Computed values

Compound, Symmetry, Method, Wavelength of the dip in reflectivity [nm], Reflectance R(λ_dip) [%]
Ti4Rh5Ga, P4/mmm, DFT-r2SCAN, 650, 41
Ba3In3Ga8, Immm, DFT-r2SCAN, 520, 60
SrTiNi2, P4/mmm, DFT-r2SCAN, 460, 40
Hf4C2AsP, P-6m2, DFT-r2SCAN, 480, 38
AgPdF4, I4/mcm, DFT-r2SCAN, 430, 3
YFe, P63/mmc, r²SCAN+rVV10, 460, 47
ZrAl7, Fm-3m, DFT-r2SCAN, 420, 63